When tetragonal RbCuPa2S5 (space group I4/mcm) is calculated with r2SCAN meta-GGA, the nearest-neighbour Cu–S distance is 2.31 Å, the nearest-neighbour Pa–S distance is 2.73 Å and the nearest-neighbour Rb–S distance is 3.40 Å.
We ran r2SCAN meta-GGA on monoclinic Ni2GaGe (space group P2_1) and found that its nearest-neighbour Ni–Ge distance is 2.35 Å and its nearest-neighbour Ni–Ga distance is 2.43 Å.
When tetragonal ScFeIn5 (space group P4/mmm) is calculated with r2SCAN meta-GGA, the nearest-neighbour Fe–In distance is 2.72 Å, the smallest indium–indium separation d_min is 2.98 Å and the nearest-neighbour Sc–In distance is 3.16 Å.
We ran r2SCAN meta-GGA on orthorhombic Sc6Ru5Sn (space group Immm) and found that its nearest-neighbour Sc–Ru distance is 2.73 Å and its nearest-neighbour Sc–Sn distance is 2.92 Å.